{"compound": "La3Pd8Cu", "space_group": "R3m", "method": "r²SCAN", "EFG tensor eigenvalue Vzz for Cu [×10²¹ V/m²]": -2.63, "asymmetry parameter of the electric field gradient at Cu": 0.00, "absolute value of the nuclear quadrupole coupling constant of copper [MHz]": 14.0, "highest nuclear quadrupole resonance frequency of copper [MHz]": 7.01}
{"compound": "In2MoO4(TeO3)2", "space_group": "P21/c", "system": "Sb on Te's site, site 4e at 0.19 0.19 0.47", "method": "r2SCAN+rVV10 with HSE06 band edges", "ZPL energy for electron capture by the 0 charge state [eV]": 2.24, "Franck–Condon shift for electron capture at charge 0 [eV]": 0.97, "mean energy of the phonons coupled to electron capture by a center of charge 0 [meV]": 56, "HR factor S, lower limit (e⁻ capture, charge state 0)": 17.2, "classical CC-diagram barrier to nonradiative electron trapping by a defect of charge 0 [eV]": 0.42, "vertical emission energy for radiative electron capture by the 0 state [eV]": 1.28}
{"compound": "HoNiGa", "space_group": "Pnma", "method": "r²SCAN", "interband imaginary permittivity ε″ at 3 eV": 12, "interband imaginary permittivity ε″ at 5 eV": 7.3}
{"compound": "Ni8GaAs2", "space_group": "No. 71", "method": "r²SCAN", "cell volume per atom [Å³ per atom]": 11.6}
{"compound": "Mg3Ni2IrIn3", "space_group": "No. 189", "method": "r²SCAN", "avg. Bader vol. (Mg) [Å3]": 5.7, "avg. Bader vol. (Ni) [Å3]": 19.0, "avg. Bader vol. (Ir) [Å3]": 29.9, "avg. Bader vol. (In) [Å3]": 22.7}
{"compound": "La3RuI3", "space_group": "No. 11", "method": "r2SCAN+rVV10", "5d-projected local density of states at the Fermi level per eV per lanthanum atom": 0.24, "4f-projected local density of states at the Fermi level per eV per lanthanum atom": 0.020, "4d-projected local density of states at the Fermi level per eV per ruthenium atom": 0.044, "5p-projected local density of states at the Fermi level per eV per iodine atom": 0.013}
{"compound": "HfZrPdS6", "space_group": "No. 1", "system": "+2% biaxial strain in the (010) plane, other dimensions held", "method": "HLE16", "calculated band gap [eV]": 1.18}
{"compound": "C5H4Cl2N2O", "space_group": "No. 33", "method": "r2SCAN+rVV10", "me* [mₑ]": 13.00}